Calculated properties

hybrid DFT (HSE06) run on MgPb₃S₄ (C2/m), +1% biaxial strain in the (001) plane finished: electron effective mass = 0.26 m_0
DFT (r2SCAN) run on Ag₂Co₂TiSe₆ (P3̄1m) (remark: doubtful: the gap is so narrow that the bands may be inverted) finished: electron effective mass = 1.37 m_0
DFT (PBEsol) run on Ba2Cu2Cd2Te5 (P1), at 0.5 GPa finished: electron effective mass = 0.35 m_0
r²SCAN+rVV10 run on Tl₃OAt (P6₃/mmc) finished: electron effective mass = 0.24 m_0
DFT (r2SCAN) run on CsNaThO₃ (P2₁/m) finished: electron effective mass = 0.59 m_0
LDA (VWN) run on AlPGeS (P3m1) finished: electron effective mass = 0.51 m_0
r²SCAN+rVV10 run on C₁₄H₁₆CdN₁₀O₈ (P1̄) finished: electron effective mass = 4.20 m_0
r²SCAN+D3(BJ) run on C₉H₅N (P1̄), at 3 GPa (remark: doubtful) finished: electron effective mass = 3.12 m_0
r²SCAN+rVV10 run on BaFe₂Se₃ (Pmc2₁) finished: electron effective mass = 25.00 m_0
DFT (r2SCAN) run on CsAsP₂O₈ (P3̄) finished: electron effective mass = 1.60 m_0
r²SCAN+U+rVV10 run on CsAgCoCl₄ (P2₁/m) finished: electron effective mass = 9.20 m_0
DFT (r2SCAN) run on KTlCu₄Nb₂S₈ (Pm) finished: electron effective mass = 0.85 m_0